Formula; Symmetry; Functional; Remark; Mean distance from the Au site to its first shell of neighbours [Å]
Au1 Co1 P1; #129; DFT (r2SCAN); doubtful; 2.386